Cu3TaTeSe2S [Cm] by DFT-r2SCAN (remark: signs depend on the cell's orientation) -> r13^el 1.05 pm/V, r51^el 1.04 pm/V, r21^el -0.79 pm/V, r23^el -0.86 pm/V, r42^el -0.83 pm/V, r62^el -0.78 pm/V